Calculated properties

At the PET-MAD-S 1.6+D3(BJ) (machine-learned potential) level, NbNa2CsSe4 (space group I-42m, #121) (remark: without LO-TO splitting) shows a highest Γ-point phonon frequency of 315 cm^-1.
At the DFT-r2SCAN level, MoPt2-type Pt2V (space group Immm, #71) shows a mean formation energy of a set of vacancies of 1.89 eV.
At the HSE06 + spin-orbit coupling level, hole-type charge carriers in PtGeS3 (space group C2/m, #12) shows a Seebeck coefficient at 300 K and a carrier concentration of 1e+18 cm⁻³ of 513 μV K⁻¹, a Seebeck coefficient at 300 K and a carrier concentration of 1e+19 cm⁻³ of 316 μV K⁻¹, a Seebeck coefficient at 300 K and a carrier concentration of 1e+20 cm⁻³ of 134 μV K⁻¹ and a Seebeck coefficient at 300 K and a carrier concentration of 1e+21 cm⁻³ of 32 μV K⁻¹.
According to DFT-r2SCAN, Al2BaSi2 (space group I4/mmm, #139) has an electron–phonon coupling constant λ of 0.25, a proportion of the total e-ph coupling strength λ carried by the three lowest-lying branches of 30 %, a critical temperature for superconductivity of 0.00 K, an anisotropic Tc of 0.00 K, an electronic specific heat coefficient γ including electron-phonon enhancement of 2.8 mJ/(K² mol of formula units) and a total DOS at the Fermi level (both spins) of 0.19 per eV per atom.
At the DFT-r2SCAN level, Cu2Sr3Ge3 (space group Cmcm, #63) shows a lightness in the CIE L*a*b* color space of 73, a color coordinate a* of -4, a CIELAB b* of 4 and a chroma (C*ab) of 5.
According to r2SCAN+rVV10, C12H7BrN2O2S (space group P-1) has a ratio of bulk modulus to shear modulus of 2.24, a longitudinal acoustic velocity of 3.30 km/s, a transverse elastic wave velocity vt of 1.74 km/s, a Debye sound velocity vD of 1.95 km/s, a Debye temperature θD of 259 K and a minimal lattice thermal conductivity (k_min) of 0.75 W/m·K.
At the rev-vdW-DF2 level, a freestanding sheet of ZnPb2O2Cl2 (space group C2/m, #12) (2-layer stack) shows an energy of cleavage of 0.4 J/m^2.
According to DFT-r2SCAN, Ag3Zn7Ga2 (space group P2/m) has an absorptive part of the interband relative permittivity at 0.5 eV of 122, an absorptive part of the interband relative permittivity at 0.75 eV of 97, an absorptive part of the interband relative permittivity at 1 eV of 70, an absorptive part of the interband relative permittivity at 1.25 eV of 55, an absorptive part of the interband relative permittivity at 1.5 eV of 45 and an absorptive part of the interband relative permittivity at 2 eV of 24.
At the DFT-r2SCAN level, Sc2IrPt3Ge4 (space group P-4m2) shows a Sc-3d N(EF) per eV per Sc atom of 1.08, a Pt-5d N(EF) per eV per Pt atom of 0.22, an Ir-5d N(EF) per eV per Ir atom of 0.38, a Ge-4s N(EF) per eV per Ge atom of 0.062 and a Ge-4p N(EF) per eV per Ge atom of 0.32.
At the HSE06 + spin-orbit coupling level, InTlS2 (space group R-3m, #166) shows an undoped a-axis Seebeck coefficient at 600 K of -719 μV K⁻¹, an undoped a-axis Seebeck coefficient at 900 K of -469 μV K⁻¹, a Sc (undoped, 600 K) of 177 μV K⁻¹ and a Sc (undoped, 900 K) of 101 μV K⁻¹.
At the DFT-r2SCAN level, In4ZnY5 (space group P4/mmm, #123) shows an average Bader volume per Y atom of 18.4 Å^3, an average Bader volume per Zn atom of 26.9 Å^3 and an average Bader volume per In atom of 34.4 Å^3.
According to DFT-r2SCAN, ε-ZrH2 (space group I4/mmm) has an electron–phonon coupling constant λ of 0.22, a proportion of the total e-ph coupling strength λ carried by the three lowest-lying branches of 84 %, a critical temperature for superconductivity of 0.00 K, an anisotropic Tc of 0.00 K, an electronic specific heat coefficient γ including electron-phonon enhancement of 1.5 mJ/(K² mol of formula units) and a total DOS at the Fermi level (both spins) of 0.18 per eV per atom.
At the r2SCAN shifted to the HSE06 gap level, FeLa4OS6 (space group Cm, #8) shows a theoretical excess of the optical onset over the energy gap of 0.40 eV, an E_onset (direct absorption, α = 10/μm) of 2.35 eV, an absorption coefficient at 589 nm from direct transitions of 0.028 per μm and a maximum theoretical PV efficiency for a 0.5-micrometer-thick absorber (direct absorption only) of 13.9 %.
According to PET-OMat-S (machine-learned potential), W3C (space group Pnma) has a minimum optical phonon frequency ω_min at the Γ point (imaginary modes negative) of 16.20 cm^-1.
At the r2SCAN+rVV10 level, the (201) surface of InTe5 (space group Cm) (remark: perhaps lowered by a distortion) shows a specific surface energy of 0.3 J/m^2.
According to r2SCAN with HSE06 band edges, a sulfur-site vacancy in WCoLa3O6S3 (space group P63/m, #176) (remark: further charges may be stable) has a zero-phonon line energy E_ZPL for capture of a hole by the defect with charge 0 of 1.08 eV, a lattice reorganization energy λ (h⁺ capture, initial q = 0) of 0.26 eV, an average phonon energy ⟨ħω⟩ for hole trapping at a defect of charge 0 of 28 meV, a Huang–Rhys factor S (lower bound, hole capture, q = 0) of 9.5, a classical activation energy for non-radiative capture of a hole by the defect with charge 0 of 0.64 eV and a luminescence band maximum for radiative capture of a hole by the defect with charge 0 of 0.82 eV.